Calculated properties

Calculations on electron carriers in K2Sn(NH2)6 (R-3) with r²SCAN with spin–orbit coupling yield a 300 K Seebeck coefficient when doped to 1e+18 carriers per cubic centimeter of -392 μV K⁻¹, a 300 K Seebeck coefficient when doped to 1e+19 carriers per cubic centimeter of -202 μV K⁻¹ and a 300 K Seebeck coefficient when doped to 1e+20 carriers per cubic centimeter of -63 μV K⁻¹.

Calculations on holes in TlMo3Te3 (P63/m) with HSE06 with spin–orbit coupling yield a 300 K Seebeck coefficient when doped to 1e+18 carriers per cubic centimeter of 26 μV K⁻¹, a 300 K Seebeck coefficient when doped to 1e+19 carriers per cubic centimeter of 28 μV K⁻¹, a 300 K Seebeck coefficient when doped to 1e+20 carriers per cubic centimeter of 4 μV K⁻¹ and a 300 K Seebeck coefficient when doped to 1e+21 carriers per cubic centimeter of -14 μV K⁻¹.

With r²SCAN with spin–orbit coupling, we obtain for holes in Ag2AsPSe4 (P1) a 300 K Seebeck coefficient when doped to 1e+18 carriers per cubic centimeter of 643 μV K⁻¹, a 300 K Seebeck coefficient when doped to 1e+19 carriers per cubic centimeter of 446 μV K⁻¹, a 300 K Seebeck coefficient when doped to 1e+20 carriers per cubic centimeter of 256 μV K⁻¹ and a 300 K Seebeck coefficient when doped to 1e+21 carriers per cubic centimeter of 97 μV K⁻¹.

Calculations on holes in In2Sn3S7 (P21/m) with HSE06 with spin–orbit coupling yield a 300 K Seebeck coefficient when doped to 1e+18 carriers per cubic centimeter of 501 μV K⁻¹, a 300 K Seebeck coefficient when doped to 1e+19 carriers per cubic centimeter of 305 μV K⁻¹, a 300 K Seebeck coefficient when doped to 1e+20 carriers per cubic centimeter of 123 μV K⁻¹ and a 300 K Seebeck coefficient when doped to 1e+21 carriers per cubic centimeter of 35 μV K⁻¹.

Calculations on electron carriers in PrP (Fm-3m) with DFT-HSE06 yield a 300 K Seebeck coefficient when doped to 1e+18 carriers per cubic centimeter of -3 μV K⁻¹, a 300 K Seebeck coefficient when doped to 1e+19 carriers per cubic centimeter of -3 μV K⁻¹, a 300 K Seebeck coefficient when doped to 1e+20 carriers per cubic centimeter of -7 μV K⁻¹ and a 300 K Seebeck coefficient when doped to 1e+21 carriers per cubic centimeter of -16 μV K⁻¹.

Calculations on holes in CaAg2MgF6 (P21/c) with HSE06 with spin–orbit coupling (remark: The holes are so heavy that they may hop rather than move in bands, which the calculation assumes) yield a 300 K Seebeck coefficient when doped to 1e+18 carriers per cubic centimeter of 813 μV K⁻¹, a 300 K Seebeck coefficient when doped to 1e+19 carriers per cubic centimeter of 614 μV K⁻¹, a 300 K Seebeck coefficient when doped to 1e+20 carriers per cubic centimeter of 416 μV K⁻¹ and a 300 K Seebeck coefficient when doped to 1e+21 carriers per cubic centimeter of 215 μV K⁻¹.

Calculations on electron carriers in K2NaGaAs2 (Ibam) with r²SCAN with spin–orbit coupling yield a 300 K Seebeck coefficient when doped to 1e+18 carriers per cubic centimeter of -361 μV K⁻¹, a 300 K Seebeck coefficient when doped to 1e+19 carriers per cubic centimeter of -218 μV K⁻¹, a 300 K Seebeck coefficient when doped to 1e+20 carriers per cubic centimeter of -135 μV K⁻¹ and a 300 K Seebeck coefficient when doped to 1e+21 carriers per cubic centimeter of -85 μV K⁻¹.

Calculations on electron carriers in Er2NiAs2 (P63/mmc) with DFT-HSE06 yield a 300 K Seebeck coefficient when doped to 1e+18 carriers per cubic centimeter of -10 μV K⁻¹, a 300 K Seebeck coefficient when doped to 1e+19 carriers per cubic centimeter of -10 μV K⁻¹, a 300 K Seebeck coefficient when doped to 1e+20 carriers per cubic centimeter of -12 μV K⁻¹ and a 300 K Seebeck coefficient when doped to 1e+21 carriers per cubic centimeter of -18 μV K⁻¹.

Calculations on electrons in tetragonal Ruddlesden-Popper Sr3Hf2O7 (I4/mmm) with HSE06 with spin–orbit coupling yield a 300 K Seebeck coefficient when doped to 1e+18 carriers per cubic centimeter of -474 μV K⁻¹, a 300 K Seebeck coefficient when doped to 1e+19 carriers per cubic centimeter of -277 μV K⁻¹, a 300 K Seebeck coefficient when doped to 1e+20 carriers per cubic centimeter of -94 μV K⁻¹ and a 300 K Seebeck coefficient when doped to 1e+21 carriers per cubic centimeter of -31 μV K⁻¹.

With HSE06 with spin–orbit coupling, we obtain for holes in alpha-Bi(SeO3)Cl (remark: The holes are so heavy that they may hop rather than move in bands, which the calculation assumes) a 300 K Seebeck coefficient when doped to 1e+18 carriers per cubic centimeter of 700 μV K⁻¹, a 300 K Seebeck coefficient when doped to 1e+19 carriers per cubic centimeter of 502 μV K⁻¹, a 300 K Seebeck coefficient when doped to 1e+20 carriers per cubic centimeter of 307 μV K⁻¹ and a 300 K Seebeck coefficient when doped to 1e+21 carriers per cubic centimeter of 136 μV K⁻¹.

Calculations on holes in elpasolite Cs2NaYCl6 with HSE06 with spin–orbit coupling yield a 300 K Seebeck coefficient when doped to 1e+18 carriers per cubic centimeter of 731 μV K⁻¹, a 300 K Seebeck coefficient when doped to 1e+19 carriers per cubic centimeter of 533 μV K⁻¹, a 300 K Seebeck coefficient when doped to 1e+20 carriers per cubic centimeter of 336 μV K⁻¹ and a 300 K Seebeck coefficient when doped to 1e+21 carriers per cubic centimeter of 145 μV K⁻¹.

With r²SCAN with spin–orbit coupling, we obtain for electrons in Ca2Pd3Ge (R-3m) (remark: The undoped crystal's own electrons and holes change the coefficient by 10 μV/K or more up to 10²¹ per cm³ at 300 K, up to 10²¹ at 600 K and up to 10²¹ at 900 K, and the second set's often at heavier doping and lower temperature too. Those values hang on the overlap, and on giving electrons and holes the same relaxation time) a 300 K Seebeck coefficient when doped to 1e+18 carriers per cubic centimeter of -8 μV K⁻¹, a 300 K Seebeck coefficient when doped to 1e+19 carriers per cubic centimeter of -8 μV K⁻¹, a 300 K Seebeck coefficient when doped to 1e+20 carriers per cubic centimeter of -8 μV K⁻¹ and a 300 K Seebeck coefficient when doped to 1e+21 carriers per cubic centimeter of -8 μV K⁻¹.

Calculations on holes in BaYF5 (C2/c) with r²SCAN with spin–orbit coupling (remark: The holes are so heavy that they may hop rather than move in bands, which the calculation assumes) yield a 300 K Seebeck coefficient when doped to 1e+18 carriers per cubic centimeter of 713 μV K⁻¹, a 300 K Seebeck coefficient when doped to 1e+19 carriers per cubic centimeter of 515 μV K⁻¹, a 300 K Seebeck coefficient when doped to 1e+20 carriers per cubic centimeter of 322 μV K⁻¹ and a 300 K Seebeck coefficient when doped to 1e+21 carriers per cubic centimeter of 156 μV K⁻¹.

With HSE06 with spin–orbit coupling, we obtain for electron carriers in Li2CdSn (F-43m) a 300 K Seebeck coefficient when doped to 1e+18 carriers per cubic centimeter of 18 μV K⁻¹, a 300 K Seebeck coefficient when doped to 1e+19 carriers per cubic centimeter of 16 μV K⁻¹, a 300 K Seebeck coefficient when doped to 1e+20 carriers per cubic centimeter of -6 μV K⁻¹ and a 300 K Seebeck coefficient when doped to 1e+21 carriers per cubic centimeter of -48 μV K⁻¹.

Calculations on electrons in As2Te3O11 (P-1) with HSE06 with spin–orbit coupling yield a 300 K Seebeck coefficient when doped to 1e+18 carriers per cubic centimeter of -552 μV K⁻¹, a 300 K Seebeck coefficient when doped to 1e+19 carriers per cubic centimeter of -354 μV K⁻¹, a 300 K Seebeck coefficient when doped to 1e+20 carriers per cubic centimeter of -161 μV K⁻¹ and a 300 K Seebeck coefficient when doped to 1e+21 carriers per cubic centimeter of -35 μV K⁻¹.

Calculations on electron carriers in AgCuIn2S4 (I-42m) with r²SCAN with spin–orbit coupling (remark: The undoped crystal's own electrons and holes change the coefficient by 10 μV/K or more up to 10¹⁸ per cm³ at 600 K and up to 10¹⁹ at 900 K, and the second set's often at heavier doping and lower temperature too. Those values hang on the gap, and on giving electrons and holes the same relaxation time. r2SCAN usually makes a gap too narrow. HSE06 gives these bands a gap of 1.09 eV) yield a 300 K Seebeck coefficient when doped to 1e+18 carriers per cubic centimeter of -200 μV K⁻¹, a 300 K Seebeck coefficient when doped to 1e+19 carriers per cubic centimeter of -72 μV K⁻¹ and a 300 K Seebeck coefficient when doped to 1e+20 carriers per cubic centimeter of -26 μV K⁻¹.

With r²SCAN with spin–orbit coupling, we obtain for holes in zinc-blende BP (F-43m) a 300 K Seebeck coefficient when doped to 1e+18 carriers per cubic centimeter of 511 μV K⁻¹, a 300 K Seebeck coefficient when doped to 1e+19 carriers per cubic centimeter of 316 μV K⁻¹, a 300 K Seebeck coefficient when doped to 1e+20 carriers per cubic centimeter of 141 μV K⁻¹ and a 300 K Seebeck coefficient when doped to 1e+21 carriers per cubic centimeter of 37 μV K⁻¹.

Calculations on electron carriers in CsAl(NH2)4 (P4/n) with r²SCAN with spin–orbit coupling yield a 300 K Seebeck coefficient when doped to 1e+18 carriers per cubic centimeter of -379 μV K⁻¹, a 300 K Seebeck coefficient when doped to 1e+19 carriers per cubic centimeter of -191 μV K⁻¹ and a 300 K Seebeck coefficient when doped to 1e+20 carriers per cubic centimeter of -57 μV K⁻¹.

Calculations on electron carriers in NaMgAs (P4/nmm) with HSE06 with spin–orbit coupling yield a 300 K Seebeck coefficient when doped to 1e+18 carriers per cubic centimeter of -256 μV K⁻¹, a 300 K Seebeck coefficient when doped to 1e+19 carriers per cubic centimeter of -96 μV K⁻¹ and a 300 K Seebeck coefficient when doped to 1e+20 carriers per cubic centimeter of -29 μV K⁻¹.

Calculations on holes in GaBF4 (Pnma) with r²SCAN with spin–orbit coupling (remark: The holes are so heavy that they may hop rather than move in bands, which the calculation assumes) yield a 300 K Seebeck coefficient when doped to 1e+18 carriers per cubic centimeter of 777 μV K⁻¹, a 300 K Seebeck coefficient when doped to 1e+19 carriers per cubic centimeter of 578 μV K⁻¹, a 300 K Seebeck coefficient when doped to 1e+20 carriers per cubic centimeter of 380 μV K⁻¹ and a 300 K Seebeck coefficient when doped to 1e+21 carriers per cubic centimeter of 183 μV K⁻¹.

Calculations on holes in C7H2Ag2O6 (C2/c) with r²SCAN with spin–orbit coupling yield a 300 K Seebeck coefficient when doped to 1e+18 carriers per cubic centimeter of 611 μV K⁻¹, a 300 K Seebeck coefficient when doped to 1e+19 carriers per cubic centimeter of 413 μV K⁻¹, a 300 K Seebeck coefficient when doped to 1e+20 carriers per cubic centimeter of 222 μV K⁻¹ and a 300 K Seebeck coefficient when doped to 1e+21 carriers per cubic centimeter of 80 μV K⁻¹.

Calculations on electron carriers in CaSnF6 (Fm-3m) with HSE06 with spin–orbit coupling yield a 300 K Seebeck coefficient when doped to 1e+18 carriers per cubic centimeter of -448 μV K⁻¹, a 300 K Seebeck coefficient when doped to 1e+19 carriers per cubic centimeter of -254 μV K⁻¹, a 300 K Seebeck coefficient when doped to 1e+20 carriers per cubic centimeter of -93 μV K⁻¹ and a 300 K Seebeck coefficient when doped to 1e+21 carriers per cubic centimeter of -22 μV K⁻¹.

With r²SCAN with spin–orbit coupling, we obtain for electrons in SrBi2O6 (P63/mcm) a 300 K Seebeck coefficient when doped to 1e+18 carriers per cubic centimeter of -390 μV K⁻¹, a 300 K Seebeck coefficient when doped to 1e+19 carriers per cubic centimeter of -200 μV K⁻¹ and a 300 K Seebeck coefficient when doped to 1e+20 carriers per cubic centimeter of -64 μV K⁻¹.

With r²SCAN with spin–orbit coupling, we obtain for electron carriers in La5B4N9 (Pbcm) a 300 K Seebeck coefficient when doped to 1e+18 carriers per cubic centimeter of -594 μV K⁻¹, a 300 K Seebeck coefficient when doped to 1e+19 carriers per cubic centimeter of -397 μV K⁻¹, a 300 K Seebeck coefficient when doped to 1e+20 carriers per cubic centimeter of -208 μV K⁻¹ and a 300 K Seebeck coefficient when doped to 1e+21 carriers per cubic centimeter of -50 μV K⁻¹.

With r²SCAN with spin–orbit coupling, we obtain for holes in TbP (Fm-3m) (remark: The undoped crystal's own electrons and holes change the coefficient by 10 μV/K or more up to 10²⁰ per cm³ at 300 K, up to 10²¹ at 600 K and up to 10²¹ at 900 K, and the second set's often at heavier doping and lower temperature too. Those values, of which some even have their sign reversed, hang on the overlap, and on giving electrons and holes the same relaxation time. r2SCAN can close a real gap. In the DFT code and without spin-orbit coupling, HSE06 gives these bands no gap) a 300 K Seebeck coefficient when doped to 1e+18 carriers per cubic centimeter of -4 μV K⁻¹, a 300 K Seebeck coefficient when doped to 1e+19 carriers per cubic centimeter of -4 μV K⁻¹, a 300 K Seebeck coefficient when doped to 1e+20 carriers per cubic centimeter of -3 μV K⁻¹ and a 300 K Seebeck coefficient when doped to 1e+21 carriers per cubic centimeter of 11 μV K⁻¹.

Calculations on holes in ZrGeO4 (I41/a) with HSE06 with spin–orbit coupling yield a 300 K Seebeck coefficient when doped to 1e+18 carriers per cubic centimeter of 752 μV K⁻¹, a 300 K Seebeck coefficient when doped to 1e+19 carriers per cubic centimeter of 554 μV K⁻¹, a 300 K Seebeck coefficient when doped to 1e+20 carriers per cubic centimeter of 358 μV K⁻¹ and a 300 K Seebeck coefficient when doped to 1e+21 carriers per cubic centimeter of 175 μV K⁻¹.

Calculations on holes in rock-salt YP (Fm-3m) with r²SCAN with spin–orbit coupling (remark: The undoped crystal's own electrons and holes change the coefficient by 10 μV/K or more up to 10²⁰ per cm³ at 300 K, up to 10²⁰ at 600 K and up to 10²¹ at 900 K, and the second set's often at heavier doping and lower temperature too. Those values, of which some even have their sign reversed, hang on the overlap, and on giving electrons and holes the same relaxation time. r2SCAN can close a real gap. HSE06 gives these bands no gap) yield a 300 K Seebeck coefficient when doped to 1e+18 carriers per cubic centimeter of -6 μV K⁻¹, a 300 K Seebeck coefficient when doped to 1e+19 carriers per cubic centimeter of -6 μV K⁻¹, a 300 K Seebeck coefficient when doped to 1e+20 carriers per cubic centimeter of -4 μV K⁻¹ and a 300 K Seebeck coefficient when doped to 1e+21 carriers per cubic centimeter of 19 μV K⁻¹.

Calculations on holes in Ag2ZnSiSe4 (I-4) with HSE06 with spin–orbit coupling yield a 300 K Seebeck coefficient when doped to 1e+18 carriers per cubic centimeter of 575 μV K⁻¹, a 300 K Seebeck coefficient when doped to 1e+19 carriers per cubic centimeter of 383 μV K⁻¹, a 300 K Seebeck coefficient when doped to 1e+20 carriers per cubic centimeter of 225 μV K⁻¹ and a 300 K Seebeck coefficient when doped to 1e+21 carriers per cubic centimeter of 102 μV K⁻¹.

With r²SCAN with spin–orbit coupling, we obtain for electron carriers in Ba4SnF10 (I4/m) a 300 K Seebeck coefficient when doped to 1e+18 carriers per cubic centimeter of -617 μV K⁻¹, a 300 K Seebeck coefficient when doped to 1e+19 carriers per cubic centimeter of -420 μV K⁻¹, a 300 K Seebeck coefficient when doped to 1e+20 carriers per cubic centimeter of -231 μV K⁻¹ and a 300 K Seebeck coefficient when doped to 1e+21 carriers per cubic centimeter of -85 μV K⁻¹.

With r²SCAN with spin–orbit coupling, we obtain for electron carriers in HgCdTeS (R3m) (remark: The undoped crystal's own electrons and holes change the coefficient by 10 μV/K or more up to 10¹⁹ per cm³ at 300 K, up to 10¹⁹ at 600 K and up to 10¹⁹ at 900 K, and the second set's often at heavier doping and lower temperature too. Those values hang on the gap, and on giving electrons and holes the same relaxation time. r2SCAN can close a real gap. HSE06 gives these bands a gap of 0.04 eV) a 300 K Seebeck coefficient when doped to 1e+18 carriers per cubic centimeter of -15 μV K⁻¹, a 300 K Seebeck coefficient when doped to 1e+19 carriers per cubic centimeter of -106 μV K⁻¹ and a 300 K Seebeck coefficient when doped to 1e+20 carriers per cubic centimeter of -29 μV K⁻¹.

With r²SCAN with spin–orbit coupling, we obtain for holes in Ba2Ge (Pnma) (remark: The undoped crystal's own electrons and holes change the coefficient by 10 μV/K or more up to 10¹⁸ per cm³ at 300 K, up to 10¹⁹ at 600 K and up to 10²⁰ at 900 K, and the second set's often at heavier doping and lower temperature too. Those values, of which some even have their sign reversed, hang on the gap, and on giving electrons and holes the same relaxation time. r2SCAN usually makes a gap too narrow. HSE06 gives these bands a gap of 0.33 eV) a 300 K Seebeck coefficient when doped to 1e+18 carriers per cubic centimeter of 368 μV K⁻¹, a 300 K Seebeck coefficient when doped to 1e+19 carriers per cubic centimeter of 238 μV K⁻¹, a 300 K Seebeck coefficient when doped to 1e+20 carriers per cubic centimeter of 86 μV K⁻¹ and a 300 K Seebeck coefficient when doped to 1e+21 carriers per cubic centimeter of 59 μV K⁻¹.

Calculations on electrons in SrTi(BO3)2 (R-3) with r²SCAN with spin–orbit coupling yield a 300 K Seebeck coefficient when doped to 1e+18 carriers per cubic centimeter of -689 μV K⁻¹, a 300 K Seebeck coefficient when doped to 1e+19 carriers per cubic centimeter of -491 μV K⁻¹, a 300 K Seebeck coefficient when doped to 1e+20 carriers per cubic centimeter of -296 μV K⁻¹ and a 300 K Seebeck coefficient when doped to 1e+21 carriers per cubic centimeter of -126 μV K⁻¹.